Calculated properties

formula	space group	method	remark	bulk over shear modulus	longitudinal sound speed [km/s]	transverse sound speed [km/s]	mean sound speed [km/s]	Debye temperature [K]	minimum lattice thermal conductivity [W/(m K)]
SrRhTeO6	P-31c, No. 163	r2SCAN	-	2.23	5.55	2.94	3.29	405	1.1
AuCl2	P-1, No. 2	r2SCAN+rVV10	-	3.71	2.08	0.93	1.04	107	0.26
Ti8Sn2C3N3	P-3m1	r2SCAN	metallic, and in good metals electrons carry most of the heat	1.47	7.93	4.73	5.24	679	1.8
LiIr3	Imm2, No. 44	r2SCAN	metallic, and in good metals electrons carry most of the heat	2.15	4.93	2.64	2.95	368	1.0
La2Zn	I4/mmm, No. 139	r2SCAN	metallic, and in good metals electrons carry most of the heat	1.54	3.28	1.94	2.14	205	0.41
La2AlSi2	P4/mbm	r2SCAN	metallic, and in good metals electrons carry most of the heat	1.43	5.06	3.04	3.37	349	0.75
MgHfPtGa	F-43m, No. 216	r2SCAN	metallic, and in good metals electrons carry most of the heat	3.57	4.02	1.82	2.05	236	0.64
Ba2CrNbO6	P63/mmc	r2SCAN+U	-	1.63	6.54	3.79	4.21	527	1.4
Ba2AgZn4Ga3	P-4m2, No. 115	r2SCAN	metallic, and in good metals electrons carry most of the heat	1.97	3.72	2.04	2.28	241	0.55
Sr8PdPt2	C2/m, No. 12	r2SCAN	metallic, and in good metals electrons carry most of the heat	1.96	3.01	1.66	1.85	161	0.30
NaAg(NO2)2	Fdd2, No. 43	r2SCAN	-	2.56	3.45	1.75	1.96	244	0.67
Sr3PtIn3Ge2	P-62m, No. 189	r2SCAN	metallic, and in good metals electrons carry most of the heat	1.52	3.93	2.32	2.57	261	0.55
Er5Mg24	I-43m, No. 217	r2SCAN	metallic, and in good metals electrons carry most of the heat	1.76	4.71	2.68	2.98	307	0.67
C6H4MoN6O8Zn2	I-42m	r2SCAN+rVV10	-	1.65	2.53	1.46	1.62	192	0.48
Mg2Zn3Ga	Cm, No. 8	r2SCAN	metallic, and in good metals electrons carry most of the heat	2.11	4.62	2.49	2.78	321	0.80
KSrScSi2O7	P2_1/c, No. 14	r2SCAN	-	1.84	6.87	3.86	4.30	542	1.5
BaSiAs2	I-42d, No. 122	r2SCAN+rVV10	-	1.88	4.23	2.36	2.63	262	0.56
ThCo2Si2	I4/mmm, No. 139	r2SCAN	metallic, and in good metals electrons carry most of the heat	1.70	5.70	3.27	3.63	432	1.1
Nb2Au3	I4/mmm	r2SCAN	metallic, and in good metals electrons carry most of the heat	3.13	4.15	1.97	2.21	254	0.67
LaYB12	P4/mmm, No. 123	r2SCAN	metallic, and in good metals electrons carry most of the heat	1.60	8.82	5.15	5.71	789	2.3
Mo3RhN	Pm-3m, No. 221	r2SCAN	metallic, and in good metals electrons carry most of the heat	2.03	7.02	3.83	4.27	535	1.4
Mg3ZrCu4	R-3m, No. 166	r2SCAN	metallic, and in good metals electrons carry most of the heat	2.15	5.08	2.72	3.04	361	0.93
CaMgRhGe2	I-4m2, No. 119	r2SCAN	metallic, and in good metals electrons carry most of the heat	2.12	5.02	2.70	3.02	336	0.81
Ba2RhZn3	Fmmm, No. 69	r2SCAN	metallic, and in good metals electrons carry most of the heat	3.23	2.97	1.39	1.57	156	0.36
MnSeO4·H2O	C2/c	r2SCAN+U	-	2.29	4.41	2.32	2.59	342	0.99
ScMn6AlGe5	P-6m2, No. 187	r2SCAN	metallic, and in good metals electrons carry most of the heat	1.22	5.63	3.52	3.88	472	1.2
La3NiAg	C2/m, No. 12	r2SCAN	metallic, and in good metals electrons carry most of the heat	2.63	2.90	1.46	1.63	159	0.35
La2ScPd9	P4/mmm, No. 123	r2SCAN	metallic, and in good metals electrons carry most of the heat	2.62	4.40	2.21	2.48	284	0.73
Y2RhIrGe2	Pmc2_1, No. 26	r2SCAN	metallic, and in good metals electrons carry most of the heat	2.04	4.95	2.69	3.01	337	0.82
AgC3O4N	Pbca	r2SCAN	-	2.89	3.89	1.89	2.12	282	0.85
CuAu4Zn2Al	R-3m, No. 166	r2SCAN	metallic, and in good metals electrons carry most of the heat	5.89	3.57	1.33	1.51	180	0.56
LiGe3P3	Pmc2_1, No. 26	r2SCAN	-	1.61	4.37	2.55	2.83	306	0.70